{"formula": "PbTi3", "sg": "Pm-3m, No. 221", "xc": "PET-OMat-S (machine-learned potential)", "unit cell volume [Å³]": 74.70, "number of formula units Z": 1, "volume per atom [Å³]": 18.67}
{"formula": "Ga7P2As4Sb", "sg": "R3m", "xc": "r2SCAN", "unit cell volume (hexagonal axes, Z = 3) [Å³]": 959.3}
{"formula": "La3Ce", "sg": "Pm-3m", "xc": "PET-OMat-S (machine-learned potential)", "unit cell volume [Å³]": 139.2, "number of atoms in the cell": 4}
{"formula": "C7H10Cl3NO4", "sg": "P3_1, No. 144", "xc": "r2SCAN+rVV10", "unit cell volume [Å³]": 796.5, "number of formula units Z": 3}
{"formula": "Hg2SO4 (dimercury sulfate)", "sg": "P2/c, No. 13", "xc": "PBE+D3", "unit cell volume (Z = 2) [Å³]": 244.2, "volume per atom [Å³]": 17.44}
{"formula": "Bi4Zr", "sg": "I-42m, No. 121", "xc": "r2SCAN+rVV10", "unit cell volume (Z = 2) [Å³]": 300.9}
{"formula": "strontium hexaferrite (SrM)", "xc": "PBE", "unit cell volume (64 atoms) [Å³]": 661.1, "volume per atom [Å³]": 10.33}
{"formula": "V2OBr2", "sg": "P-3m1, No. 164", "xc": "r2SCAN+rVV10", "unit cell volume [Å³]": 87.75, "number of atoms in the cell": 5}
{"formula": "CuTa", "sg": "Pm-3m, No. 221", "xc": "EAM (force field)", "unit cell volume (Z = 1) [Å³]": 29.08, "volume per atom [Å³]": 14.54}
{"formula": "C9H11NO3", "sg": "P1", "xc": "rVV10", "unit cell volume (24 atoms) [Å³]": 215.2}
{"formula": "BiPbKCl6", "sg": "F-43m, No. 216", "xc": "r2SCAN+rVV10", "unit cell volume (Z = 4) [Å³]": 1335}
{"formula": "Mg4P6Sb12S", "sg": "I-43m, No. 217", "xc": "r2SCAN", "unit cell volume [Å³]": 1494, "number of formula units Z": 2}